{"compound": "Mg31NiO32", "space_group": "Pm-3m", "system": "at 300 K", "method": "r2SCAN+U", "phonon frequency below which 50% of the heat is carried [1/cm]": 73, "phonon frequency below which 90% of the heat is carried [1/cm]": 347}
{"compound": "PtAlCrO6", "space_group": "P42nm, no. 102", "system": "at 300 K", "method": "r²SCAN", "phonon frequency below which 50% of the heat is carried [1/cm]": 84, "phonon frequency below which 90% of the heat is carried [1/cm]": 163}
{"compound": "Ga7BN8", "space_group": "Cm, no. 8", "system": "at 600 K", "method": "r²SCAN", "phonon frequency below which 50% of the heat is carried [1/cm]": 93, "phonon frequency below which 90% of the heat is carried [1/cm]": 197}
{"compound": "CsNi2F6", "space_group": "Fd-3m, no. 227", "system": "at 300 K", "method": "r2SCAN+U", "phonon frequency below which 50% of the heat is carried [1/cm]": 103, "phonon frequency below which 90% of the heat is carried [1/cm]": 347}
{"compound": "NiSnF6", "space_group": "R-3", "system": "at 300 K", "method": "r2SCAN+U", "phonon frequency below which 50% of the heat is carried [1/cm]": 63, "phonon frequency below which 90% of the heat is carried [1/cm]": 134}
{"compound": "Li2Cu3(SeO3)2(SeO4)2", "space_group": "C2/c, no. 15", "system": "at 300 K", "method": "r²SCAN", "phonon frequency below which 50% of the heat is carried [1/cm]": 38, "phonon frequency below which 90% of the heat is carried [1/cm]": 99}
{"compound": "Lu3ScO6", "space_group": "R-3", "system": "at 600 K", "method": "r²SCAN", "phonon frequency below which 50% of the heat is carried [1/cm]": 55, "phonon frequency below which 90% of the heat is carried [1/cm]": 104}
{"compound": "ZnAlBS4", "space_group": "I-4, no. 82", "system": "at 300 K", "method": "r²SCAN", "phonon frequency below which 50% of the heat is carried [1/cm]": 48, "phonon frequency below which 90% of the heat is carried [1/cm]": 93}
{"compound": "TbB3O6", "space_group": "Pbcn, no. 60", "system": "at 300 K", "method": "r²SCAN", "phonon frequency below which 50% of the heat is carried [1/cm]": 78, "phonon frequency below which 90% of the heat is carried [1/cm]": 509}
{"compound": "AuCrS4", "space_group": "P2/m", "system": "at 600 K", "method": "r²SCAN", "phonon frequency below which 50% of the heat is carried [1/cm]": 74, "phonon frequency below which 90% of the heat is carried [1/cm]": 150}
{"compound": "MnTe6O13", "space_group": "R-3, no. 148", "system": "at 300 K", "method": "r2SCAN+U", "phonon frequency below which 50% of the heat is carried [1/cm]": 32, "phonon frequency below which 90% of the heat is carried [1/cm]": 166}
{"compound": "Ba2Mg2CuP3", "space_group": "P63/mmc, no. 194", "system": "at 300 K", "method": "r²SCAN", "phonon frequency below which 50% of the heat is carried [1/cm]": 67, "phonon frequency below which 90% of the heat is carried [1/cm]": 206}
{"compound": "rosiaite-type CaSb2O6", "system": "at 600 K", "method": "r²SCAN", "phonon frequency below which 50% of the heat is carried [1/cm]": 87, "phonon frequency below which 90% of the heat is carried [1/cm]": 264}
{"compound": "Ba3Si2B6O16", "space_group": "P-1, no. 2", "system": "at 300 K", "method": "r²SCAN", "phonon frequency below which 50% of the heat is carried [1/cm]": 63, "phonon frequency below which 90% of the heat is carried [1/cm]": 308}
{"compound": "Li2CeP2", "space_group": "P-3m1, no. 164", "system": "at 300 K", "method": "r²SCAN", "phonon frequency below which 50% of the heat is carried [1/cm]": 57, "phonon frequency below which 90% of the heat is carried [1/cm]": 186}
{"compound": "Ba5Sb3F", "space_group": "I4/mcm, no. 140", "system": "at 300 K", "method": "r2SCAN+rVV10", "phonon frequency below which 50% of the heat is carried [1/cm]": 31, "phonon frequency below which 90% of the heat is carried [1/cm]": 99}
{"compound": "BaCdAsF", "space_group": "P4/nmm", "system": "at 300 K", "method": "r²SCAN", "phonon frequency below which 50% of the heat is carried [1/cm]": 39, "phonon frequency below which 90% of the heat is carried [1/cm]": 89}
{"compound": "KGaPH", "space_group": "P3m1, no. 156", "system": "at 300 K", "method": "r²SCAN", "phonon frequency below which 50% of the heat is carried [1/cm]": 68, "phonon frequency below which 90% of the heat is carried [1/cm]": 133}
{"compound": "Y2O2(CN2)", "space_group": "P63/mmc, no. 194", "system": "at 300 K", "method": "r²SCAN", "phonon frequency below which 50% of the heat is carried [1/cm]": 97, "phonon frequency below which 90% of the heat is carried [1/cm]": 193}
{"compound": "RbV(SO4)2", "space_group": "R-3, no. 148", "system": "at 300 K", "method": "r2SCAN+U", "phonon frequency below which 50% of the heat is carried [1/cm]": 63, "phonon frequency below which 90% of the heat is carried [1/cm]": 330}
{"compound": "BaSc2Si3O10", "space_group": "P21/m, no. 11", "system": "at 600 K", "method": "r²SCAN", "phonon frequency below which 50% of the heat is carried [1/cm]": 58, "phonon frequency below which 90% of the heat is carried [1/cm]": 365}
{"compound": "Ba3Sb2", "space_group": "P-3m1, no. 164", "system": "at 600 K", "method": "r2SCAN+rVV10", "phonon frequency below which 50% of the heat is carried [1/cm]": 29, "phonon frequency below which 90% of the heat is carried [1/cm]": 80}
{"compound": "LiCaBi", "space_group": "Pnma", "system": "at 300 K", "method": "r2SCAN+rVV10", "phonon frequency below which 50% of the heat is carried [1/cm]": 38, "phonon frequency below which 90% of the heat is carried [1/cm]": 71}
{"compound": "Li4SeO5", "space_group": "C2/c, no. 15", "system": "at 600 K", "method": "r²SCAN", "phonon frequency below which 50% of the heat is carried [1/cm]": 77, "phonon frequency below which 90% of the heat is carried [1/cm]": 163}
{"compound": "LaNiBi", "space_group": "F-43m, no. 216", "system": "at 600 K", "method": "r²SCAN", "phonon frequency below which 50% of the heat is carried [1/cm]": 63, "phonon frequency below which 90% of the heat is carried [1/cm]": 90}
{"compound": "SrAs2O6", "space_group": "P-31m, no. 162", "system": "at 300 K", "method": "r²SCAN", "phonon frequency below which 50% of the heat is carried [1/cm]": 94, "phonon frequency below which 90% of the heat is carried [1/cm]": 344}
{"compound": "MgWO4", "space_group": "P2/c, no. 13", "system": "at 600 K", "method": "r²SCAN", "phonon frequency below which 50% of the heat is carried [1/cm]": 65, "phonon frequency below which 90% of the heat is carried [1/cm]": 350}
{"compound": "La3CuSiS7", "space_group": "P63, no. 173", "system": "at 300 K", "method": "r²SCAN", "phonon frequency below which 50% of the heat is carried [1/cm]": 40, "phonon frequency below which 90% of the heat is carried [1/cm]": 96}
{"compound": "RbLuO2", "space_group": "R-3m, no. 166", "system": "at 600 K", "method": "r²SCAN", "phonon frequency below which 50% of the heat is carried [1/cm]": 83, "phonon frequency below which 90% of the heat is carried [1/cm]": 160}
{"compound": "Ba2ScGaO5", "space_group": "Imma, no. 74", "system": "at 600 K", "method": "r²SCAN", "phonon frequency below which 50% of the heat is carried [1/cm]": 58, "phonon frequency below which 90% of the heat is carried [1/cm]": 360}
{"compound": "Sr4Fe4O11", "space_group": "Cmmm, no. 65", "system": "at 600 K", "method": "r2SCAN+U", "phonon frequency below which 50% of the heat is carried [1/cm]": 76, "phonon frequency below which 90% of the heat is carried [1/cm]": 388}
{"compound": "RhSb3S8", "space_group": "R-3m, no. 166", "system": "at 300 K", "method": "r2SCAN+rVV10", "phonon frequency below which 50% of the heat is carried [1/cm]": 46, "phonon frequency below which 90% of the heat is carried [1/cm]": 116}